Mn3FeAu8Zn4 [Pm-3m, cubic] by LDA (remark: another spin order may be lower) → magnetic moment per formula unit 14.46 μB
RbLaV2O7 [P63/mmc, hexagonal] by r2SCAN → magnetic moment 0.00 μB/formula unit
CNTSe [C2, monoclinic] by r2SCAN → magnetic moment 0.00 μB/formula unit
NaGaSi2O6 [P43212, tetragonal] by r2SCAN → net magnetic moment 0.00 μB per formula unit
Mn3IrRhSe8 [Cm, monoclinic] by LDA (remark: not the ground state) → total spin moment 10.61 μB per formula unit
La3As2Cl2 [R-3m, rhombohedral] by r²SCAN+D4 → total spin moment 0.00 μB per formula unit
Sc2Fe3Al [P63/mmc, hexagonal] by r2SCAN → total spin moment 0.00 μB per formula unit
V3Hf4Ga [Pmmm, orthorhombic] by r2SCAN (remark: another spin order may be lower) → magnetic moment 7.91 μB per formula unit
Mg2PdO4 [P1, triclinic] by r2SCAN → net moment 0.00 μB/formula unit
TiGe2O6 [P312, trigonal] by HSE06 → M_tot 0.00 μB per formula unit
La11AgAl6B60 [P4/mmm, tetragonal] by r2SCAN → total spin moment per formula unit 0.00 μB
CsKHg2Cd4Te7 [Cmm2, orthorhombic] by HSE06 → magnetic moment 0.00 μB/formula unit
Cr3B2O8 [R-3m, rhombohedral] by PBE → magnetic moment 0.00 μB per formula unit
BaSrBiTaO6 [P21, monoclinic] by r2SCAN → magnetic moment per formula unit 0.00 μB
NaCl-type gadolinium monosulfide by PBE → M_tot 0.00 μB per formula unit
Mn3Fe3Sn2 [P-6m2, hexagonal] by PBEsol (remark: another spin order may be lower) → magnetic moment 11.07 μB/formula unit